First-principles data

| Compound | Space group | Method | Barium 5p occupation number per atom | Centre of gravity of the occupied Ba 5p states with respect to the Fermi energy [eV] | Silver 4d occupation number per atom | Centre of gravity of the occupied Ag 4d states with respect to the Fermi energy [eV] | Gallium 4s occupation number per atom | Centre of gravity of the occupied Ga 4s states with respect to the Fermi energy [eV] |
|---|---|---|---|---|---|---|---|---|
| BaAgGa₂Sn | Imm2 | DFT (r2SCAN) | 6.0 | -13.65 | 9.8 | -5.16 | 1.4 | -5.76 |